First-principles data

r2SCAN+rVV10 run on Pb2NpCl8 [C2/m] finished: unit cell volume (22 atoms) = 645.7 Å³
DFT (PBE) run on Bi4N3F3 [C2/m] finished: unit cell volume = 357.6 Å³, number of atoms in the cell = 20, volume per atom = 17.88 Å³
DFT (LDA) run on ZrMoN2 [P-3m1] finished: volume of the unit cell (Z = 1) = 42.21 Å³
r2SCAN+rVV10 run on CdAsP [I212121] finished: volume of the conventional unit cell (12 atoms) = 280.7 Å³
SOGGA11 run on orthorhombic NiGe [Pnma] finished: unit cell volume (Z = 4) = 115.3 Å³, volume per atom = 14.42 Å³
DFT (r2SCAN) run on AgCuAl2 [Pmm2] finished: unit-cell volume = 59.42 Å³, number of formula units Z = 1, volume per atom = 14.85 Å³
DFT (PBEsol) run on Ga2AlBP4 [Amm2] finished: cell volume (16 atoms) = 286.3 Å³
AM05 run on Li3La [Pm-3m] finished: volume of the conventional unit cell (Z = 1) = 107.0 Å³
DFT (r2SCAN) run on Sr3Al2Si2 [Immm] finished: volume of the conventional unit cell (Z = 2) = 391.4 Å³
SevenNet-l3i5 (machine-learned potential) run on Y3Au2Ag3 [P-62m] finished: unit-cell volume (Z = 1) = 186.0 Å³, volume per atom = 23.25 Å³
DFT (r2SCAN) run on CaPb3Cu4As4F4 [I4mm] finished: conventional cell volume (32 atoms) = 568.9 Å³
DFT (r2SCAN) run on CsN3 [C2/m] finished: cell volume (8 atoms) = 170.6 Å³, volume per atom = 21.33 Å³
DFT (LDA) run on rhombohedral aluminum carbide finished: conventional cell volume (hexagonal axes, Z = 3) = 232.1 Å³
rigid-ion Morse (force field) run on Al2ZnO4 spinel finished: cell volume = 522.0 Å³, number of formula units Z = 8, volume per atom = 9.322 Å³
r2SCAN+rVV10 run on Tl2BiCu3Se4 [P21/m] finished: volume of the conventional unit cell = 467.8 Å³, number of atoms in the cell = 20, volume per atom = 23.39 Å³
PET-OMat-S (machine-learned potential) run on Zr3SnO8 [P-43m] finished: volume of the unit cell = 138.0 Å³, number of formula units Z = 1, volume per atom = 11.50 Å³